Simulation summary

According to RPA@r²SCAN, TaRuFeTl (F-43m) has an energy of formation of 0.12 eV/atom.
At the DFT-PBEsol level, CaMg7O8 (P3m1) shows an energy of formation of -2.66 eV/atom.
According to hybrid DFT (HSE06), Sc4InGa2N7 (I4mm) (remark: doubtful: it includes the strain energy of another functional's geometry) has an energy of formation of -1.16 eV/atom.
According to MACE-MPA-0 (machine-learned potential), InGaAl₂Sb₄ (Cm) has an energy of formation of -0.15 eV/atom.
According to DFT (r2SCAN), CaPt₄Sn₁₂ (Im-3) has an energy of formation of -0.39 eV/atom.
At the r²SCAN+rVV10 level, CdP₂ (I4₁22) shows an energy of formation of -0.17 eV/atom.
According to DFT-PBEsol, BaSrF4 (P4/mmm) has an energy of formation of -3.93 eV/atom.
At the mBEEF level, PtZn (Pmmn) shows an energy of formation of -0.44 eV/atom.